Simulation summary

| Crystal | Symmetry | Method | Result |
|---|---|---|---|
| BaBiAsO6 | P312 | DFT (PBEsol) | min. optical phonon freq. at Γ (imag. as negative) 89.28 cm^-1; ε∞ (isotropic average) 4.230; n∞ (orientational average) 2.057 |
| In₂ZnMgBa | I4̄m2 | DFT (r2SCAN) | PDOS(EF) of barium 5d orbitals per eV per atom of Ba 0.50; PDOS(EF) of zinc 3d orbitals per eV per atom of Zn 0.008; PDOS(EF) of indium 5s orbitals per eV per atom of In 0.040; PDOS(EF) of indium 5p orbitals per eV per atom of In 0.59 |